{"formula": "AuLa2P2O", "sg": "C2/m, no. 12", "xc": "DFT (r2SCAN)", "cell volume V (24 atoms) [Å³]": 508.3}
{"formula": "AgLi3Sr2Ba2As4", "sg": "Imm2, no. 44", "xc": "PET-MAD-S 1.6 (machine-learned potential)", "cell volume V [Å³]": 617.5, "number of formula units Z": 2}
{"formula": "CoTaSi", "sg": "Pnma, no. 62", "xc": "DFT (PBE)", "cell volume V (Z = 4) [Å³]": 159.8}
{"formula": "MgRhN", "sg": "P4/mmm", "xc": "DFT (PBEsol)", "cell volume V (Z = 1) [Å³]": 36.43, "volume per atom [Å³]": 12.14}
{"formula": "Fe7Ir3PdNi3", "sg": "P4mm", "xc": "DFT (r2SCAN)", "remark": "doubtful", "cell volume V [Å³]": 176.9, "number of formula units Z": 1, "volume per atom [Å³]": 12.63}
{"formula": "RuMnZr2", "sg": "Fm-3m, no. 225", "xc": "DFT (r2SCAN)", "cell volume V (16 atoms) [Å³]": 285.1}
{"formula": "Al14Ga13Ge2As27", "sg": "R3, no. 146", "xc": "HSEsol", "cell volume V (hexagonal axes) [Å³]": 3772, "number of formula units Z": 3}
{"formula": "half-Heusler PtYSb", "xc": "DFT (r2SCAN)", "cell volume V [Å³]": 285.5, "number of atoms in the cell": 12, "volume per atom [Å³]": 23.80}
{"formula": "In3GaSbP3", "sg": "R3m", "xc": "DFT (PBE)", "cell volume V (hexagonal axes) [Å³]": 654.3, "number of formula units Z": 3, "volume per atom [Å³]": 27.26}
{"formula": "Os2NaO2Br6", "sg": "Immm, no. 71", "xc": "r²SCAN+rVV10", "cell volume V (22 atoms) [Å³]": 502.5}
{"formula": "wolframite WNiO4", "xc": "PBE+U", "cell volume V [Å³]": 134.3, "number of atoms in the cell": 12}
{"formula": "marcasite-type CrSb2", "xc": "r²SCAN+rVV10", "cell volume V [Å³]": 138.4, "number of formula units Z": 2, "volume per atom [Å³]": 23.06}
{"formula": "Au2AsPSe8", "sg": "P-4, no. 81", "xc": "TM", "remark": "doubtful: it relaxed to a cell whose proportions differ from the given one's by over 8%", "cell volume V (Z = 1) [Å³]": 287.8, "volume per atom [Å³]": 23.98}
{"formula": "ordered Cd0.5Hg0.5S", "sg": "R3m, no. 160", "xc": "DFT (PBEsol)", "cell volume V (hexagonal axes) [Å³]": 301.2, "number of atoms in the cell": 12}
{"formula": "ordered TaAs1.5P0.5", "sg": "P1, no. 1", "xc": "MACE-MPA-0 (machine-learned potential)", "cell volume V (6 atoms) [Å³]": 105.3}
{"formula": "Al2Ga3P4As", "sg": "R3m, no. 160", "xc": "GFN1-xTB (tight binding)", "cell volume V (hexagonal axes) [Å³]": 664.4, "number of formula units Z": 3, "volume per atom [Å³]": 22.15}
{"formula": "ordered Ge0.5Si0.5O2", "sg": "P2_1, no. 4", "xc": "MACE-MPA-0 (machine-learned potential)", "cell volume V (12 atoms) [Å³]": 190.4}
{"formula": "PdNiCo10", "sg": "P3m1, no. 156", "xc": "PET-OMat-S (machine-learned potential)", "cell volume V [Å³]": 135.2, "number of formula units Z": 1}
{"formula": "CsNa2CuS2", "sg": "I4/mmm", "xc": "r²SCAN+rVV10", "cell volume V [Å³]": 326.5, "number of atoms in the cell": 12, "volume per atom [Å³]": 27.21}
{"formula": "SnNI", "sg": "P4/nmm, no. 129", "xc": "LDA+U", "cell volume V [Å³]": 128.8, "number of atoms in the cell": 6}
{"formula": "BiNaO2", "sg": "I4_1/amd, no. 141", "xc": "DFT (PBE)", "cell volume V [Å³]": 244.9, "number of formula units Z": 4}
{"formula": "Cd2OTe", "sg": "I-42d, no. 122", "xc": "DFT (r2SCAN)", "cell volume V [Å³]": 380.6, "number of atoms in the cell": 16}
{"formula": "AgSc", "sg": "P4/nmm, no. 129", "xc": "DFT (r2SCAN)", "cell volume V (4 atoms) [Å³]": 81.50}
{"formula": "Co4LaCaAs4", "sg": "P4/mmm, no. 123", "xc": "DFT (r2SCAN)", "cell volume V [Å³]": 167.9, "number of formula units Z": 1}